r²SCAN predicts that orthorhombic Sc4Ni3Si [Pmm2, No. 25] has an elastic constant (C11) of 102 GPa, an elastic constant (C12) of 95.3 GPa, an elastic constant (C13) of 80.7 GPa, an elastic constant (C22) of 147 GPa, an elastic constant (C23) of 95.1 GPa and an elastic constant (C33) of 136 GPa.
r2SCAN + spin-orbit coupling gives valence-band holes in rhombohedral CdGa4Sb4S [R3m, No. 160] (remark: The undoped crystal's own electrons and holes change the coefficient by 10 μV/K or more up to 10¹⁸ per cm³ at 600 K and up to 10¹⁹ at 900 K, and the second set's often at heavier doping and lower temperature too. Those values, of which some even have their sign reversed, hang on the gap, and on giving electrons and holes the same relaxation time. r2SCAN usually makes a gap too narrow. HSE06 gives these bands a gap of 0.55 eV) a Seebeck coefficient at 600 K (doping 1e+18 per cm³) of 184 μV/K, a Seebeck coefficient at 600 K (doping 1e+19 per cm³) of 196 μV/K and a Seebeck coefficient at 600 K (doping 1e+20 per cm³) of 85 μV/K.
r²SCAN predicts that orthorhombic Sr3HgIn [Cmcm, No. 63] has a formation energy of -0.47 eV per atom.
r²SCAN predicts that cubic ordered In0.75Ga0.25P [P-43m, No. 215] has a volume of 24.3 Å³ per atom.
LAK gives orthorhombic AgSbTe [Pnma, No. 62] a density of states within about 0.4 eV of the Fermi level of 0.111 states/eV per atom.
r2SCAN+rVV10 predicts that monoclinic C7H4N4O3Zn [P2_1/c, No. 14] has a hole mass (at 13° from the normal to the bc plane) of 7.2 m_e, a hole mass (along b) of 13 m_e and a hole mass (at 13° from c) of 17 m_e.
CAM-B3LYP predicts that orthorhombic Sb2Se3 [Pnma] (on the r2SCAN+rVV10 structure) has a calculated band gap of 3.62 eV. In experiments on Sb2Se3 (Pnma), the band gap is 1.2 eV (orthorhombic).
r2SCAN+rVV10 and r2SCAN gives tetragonal ordered Cd0.5Zn0.5Se [I-42d, No. 122] an electron Frohlich coupling of 0.376, an electron polaron binding of 10 meV, an electron polaron mass of 0.12 m_e, a hole Frohlich coupling of 0.898, a hole polaron binding of 25 meV and a mean longitudinal polar phonon of 28 meV.
r2SCAN+rVV10 shifted to the HSE06 gap gives CsKPaBr6 [P-31c] an onset of direct absorption at 1 per μm of 4.80 eV, a calculated onset above band gap of 1.40 eV, an onset of direct absorption at 10 per μm of 5.89 eV, a direct absorption at 589 nm of 0.00 per μm and an efficiency of an ideal solar cell 0.5 μm thick by direct absorption of 0.0 %.
r2SCAN+rVV10 gives triclinic KGaBr6 [P1, No. 1] a formation energy of -0.98 eV per atom.
LDA gives a zinc substitutional on cadmium in tetragonal CdF2 [P4_2/mnm, No. 136] (1 out of 8) (remark: doubtful: it includes the strain energy of another functional's geometry) a substitution energy of -0.49 eV.
r²SCAN gives tetragonal ScPd2Ag [P4/mmm, No. 123] a resistivity times mean free path, ρλ (in the basal plane) of 40.79 10⁻¹⁶ Ω m² and a resistivity times mean free path, ρλ (along c) of 51.12 10⁻¹⁶ Ω m².
r2SCAN+rVV10 shifted to the HSE06 gap predicts that monoclinic Na3Bi2ScTe6 [C2/m, No. 12] has a refractive index at 589 nm (perpendicular to the ab plane) of 3.41, a refractive index at 589 nm (along a) of 4.58 and a refractive index at 589 nm (along b) of 4.63.
r²SCAN gives hexagonal La3RuAl3Sn2 [P-62m, No. 189] a field gradient Vzz (Sn) of -18.3 ×10²¹ V/m² and a field gradient's asymmetry (Sn) of 0.00.
r²SCAN gives TaRh5Al4 [P4/mmm] a states at the Fermi level per eV per atom of its element (Ta 5d) of 0.80, a states at the Fermi level per eV per atom of its element (Rh 4d) of 0.25 and a states at the Fermi level per eV per atom of its element (Al 3p) of 0.084.
r²SCAN gives monoclinic La3Pd4Ga7 [C2/m, No. 12] an electrons per atom (filled shells, La 5d) of 2.2, a band centre from the Fermi level (filled shells, La 5d) of -2.65 eV, an electrons per atom (filled shells, La 4f) of 0.2, a band centre from the Fermi level (filled shells, La 4f) of -1.87 eV, an electrons per atom (filled shells, Pd 4d) of 9.2 and a band centre from the Fermi level (filled shells, Pd 4d) of -3.46 eV.